Computed values

Compound  Symmetry  Case  Method  Result
PtS  P42/m  interstitial Li  HSE06  ε(+1/0) − Ev 1.21 eV; Ec − ε(+1/0) 0.04 eV
Nb2S  P4/nmm  +1% uniaxial strain along [110]  SCAN+rVV10  V/N 17.1 Å^3/atom
tetragonal La2IrPt3As4  P-4m2  -  r²SCAN  principal component of the electric field gradient at the lanthanum site -1.76 ×10²¹ V/m²; EFG asymmetry (La) 0.74; magnitude of e²qQ/h at the La site 8.75 MHz; frequency of the uppermost La NQR line 1.76 MHz
Co2FeSi  Fm-3m  (111) surface, ending in half a plane of Fe over Co  r²SCAN  out-of-plane displacement of outer iron atoms (positive away from the slab centre) -0.14 Å
hexagonal CdS(0001)A deposited on Bi2Se3(0001)  -  -  r2SCAN+rVV10  work of separation per unit area 0.37 J m-2; d_min (film–substrate) 2.99 Å; interface dipole 0.40 eV
orthorhombic Zr3N4  -  Zr monovacancy (V_Zr), 4c site (0.23, 0.25, 0.85), in equilibrium with the host's decomposition products  r2SCAN with HSE06 band edges  E_form at the VBM (q = +2) 4.43 eV; E_form at the VBM (q = +1) 5.78 eV; E_form at the VBM (q = 0) 6.60 eV; E_form at the VBM (q = -1) 7.41 eV; E_form at the VBM (q = -4) 8.90 eV
monoclinic Sr3RhGa3  C2/m  -  r²SCAN  formation energy from the elements -0.53 eV/atom
cubic Rh2CuGe(100)  Fm-3m  terminated by a half layer of CuGe, with 2 Rh beneath  r²SCAN  scalar surface stress ½ Tr f (positive if tensile) 2.1 N/m
rhombohedral Ni2InNbO6  R3  -  r2SCAN+U  V/N 11.1 Å^3/atom
monoclinic FeAl4  C2/c  -  r²SCAN  Fe 3d PDOS at EF (states/eV/Fe atom) 0.68; Al 3p PDOS at EF (states/eV/Al atom) 0.19
monoclinic SrPb2MnCl8  P2/m  -  r2SCAN+U+rVV10  energy above hull (E_hull) 73 meV per atom; mass density 4.01 g/cc; formation energy E_f calculated with spin–orbit coupling (SOC) -1.692 eV/atom
tetragonal Ti3Rh2Au  P4/mmm  -  r2SCAN + spin-orbit coupling  magnetocrystalline anisotropy constant 0.12 MJ/m³; magnetocrystalline energy 0.034 meV per magnetic atom; magnetization due to electron spin 0.23 T